Calculations on GaTaF6 [Fm-3m] with r2SCAN (remark: has imaginary modes; without LO-TO splitting) yield a highest-frequency Γ mode without LO–TO splitting of 687 cm^-1. With PBEsol, we obtain for Sr2ZrAlO6 [I4/mmm] a near-Fermi-level density of states (DOS, window half-width ≈ 0.4 eV) of 0.483 states/eV per atom. With r²SCAN+rVV10, we obtain for Ba2Po3 [P-1] a Vzz(Ba) of 6.02 ×10²¹ V/m², a ηQ(Ba) of 0.10, a magnitude of CQ(Ba) of 34.3 MHz and a highest nuclear quadrupole resonance frequency of barium of 17.2 MHz. Calculations on Ca2YAu6 [C2/m] with r2SCAN yield a bandwidth of hyperbolic dispersion of 0.00 eV and an average interband contribution to Im(ε) in the 800–2500 nm range of 35.